Calculated properties

Compound  Space group  Functional  Tuned percentage of short-range HF exchange [%]  Spread of the Wannier function used for tuning [Å²]
K7SmIrTa7O24  P1  an optimally tuned hybrid (PBE-based)  17.1  5.05
tetragonal Rh$_2$UO$_6$  P4$_2$/mnm, tetragonal  an optimally tuned hybrid (PBE-based)  12.5  1.04
tetragonal Ga$_2$TeSe$_2$  I4$_1$md, tetragonal  an optimally tuned hybrid (PBE-based)  34.8  2.94
InAlSe3  Cmc21  an optimally tuned hybrid (PBE-based)  32.2  2.79
cubic TaRuSb  F$\bar{4}$3m, cubic  an optimally tuned hybrid (PBE-based)  5.5  2.90
orthorhombic SbAsS$_3$  Pnma, orthorhombic  an optimally tuned hybrid (PBE-based)  21.8  2.69
monoclinic Nb$_2$Sb$_4$O$_{15}$  P2$_1$, monoclinic  an optimally tuned hybrid (PBE-based)  23.1  0.98